Calculated properties

compound & space group & system & method & remark & result \\
\hline
YLaCa$_2$S$_4$ & P2/m, monoclinic & - & r²SCAN & - & density of states at the Fermi energy 0.37 per eV per atom \\
AlGa$_3$Rh$_2$Sc$_2$ & Cm, monoclinic & - & r²SCAN & - & ħω_p 4.64 eV; √⟨v_F²⟩ 4.80 ×10⁵ m/s; figure of merit ρ$_{0λ}$ 11.6 ×10⁻¹⁶ Ω m²; ω$_p$,min 4.26 eV; Drude plasma energy (maximum over directions) 5.11 eV; resistivity scaling figure of merit ρλ for the best axis 9.98 ×10⁻¹⁶ Ω m² \\
AlGaPt$_2$Mg$_4$ & P$\bar{6}$m2, hexagonal & - & r²SCAN & - & real part of the relative permittivity at 633 nm 5.0; absorptive part ε$_2$ of the complex permittivity for 633 nm light 15 \\
InNiTeO$_6$ & P4$_2$nm, tetragonal & - & r2SCAN+U & - & Curie–Weiss temperature -28 K \\
TiLuO$_3$ perovskite & - & - & r²SCAN & - & atomic volume 11 Å3/atom \\
PbBaSi$_2$O$_6$ & Cmcm, orthorhombic & - & r²SCAN & - & elastic modulus c$_{44}$ 35.8 GPa; elastic modulus c$_{55}$ 30.6 GPa; elastic modulus c$_{66}$ 16.9 GPa \\
Co(C$_{10}$H$_8$N$_2$)(C$_2$O$_4$) & C2, monoclinic & - & r2SCAN+rVV10 & - & effective hole mass for density of states calculations 6.9 m0; valence band effective density of states N$_v$ at 300 K 4.5e+20 cm^-3; energy offset ΔE to the next same-spin valence band 0.17 eV \\
In$_2$MnSe$_2$S$_2$ & C2, monoclinic & - & r2SCAN+rVV10 & - & average self-force constant of Mn 107 N/m; average self-force constant of In 152 N/m; average self-force constant of Se 120 N/m; average self-force constant of S 124 N/m \\
θ-Al2Cu & I4/mcm & Na substituting for Al, 25% Na & HSE & - & average DOS within approximately ±0.4 eV of the Fermi level 0.281 states/eV per atom \\
BiNa$_2$CsCl$_6$ & R3, rhombohedral & - & r2SCAN+rVV10 & - & number of 5p electrons per cesium atom in filled states 6.0; mean energy of the filled cesium 5p states measured from the valence band edge -6.08 eV; number of 6s electrons per bismuth atom in filled states 2.0; mean energy of the filled bismuth 6s states measured from the valence band edge -8.64 eV; number of 6p electrons per bismuth atom in filled states 1.8; number of 3p electrons per chlorine atom in filled states 5.6 \\
BiClTe on HfNCl & - & - & r2SCAN+rVV10 with HSE06 band edges & this method failed a lab check: barrier for holes & valence band offset of the bottom layer with respect to the top layer -1.528 eV \\
RbKSiSeS2 & C2/m & - & r2SCAN+rVV10 shifted to the HSE06 gap & - & direct absorption onset at α = 1 μm⁻¹ 4.07 eV; calculated optical absorption onset relative to E$_g$ 0.66 eV; direct absorption onset at α = 10 μm⁻¹ 4.64 eV; direct absorption coefficient at 589 nm 0.00 per μm; ideal solar cell efficiency η (thickness L = 0.5 μm, direct absorption) 0.1 % \\